Calculated properties

When V_Rb in Rb2Li2SiO4 (P-1, triclinic) (Wyckoff 2i, at 0.03 0.15 0.27 in direct coordinates) is calculated with DD-RSH-CAM (remark: further charges may be stable), the transition level above valence band (0/-1) is 2.30 eV and the transition level below conduction band (0/-1) is 5.93 eV.